Computed values

Task: estimate the r2SCAN+U result for β-nickel pyroarsenate (C2/m).
Answer: incompressibility 131 GPa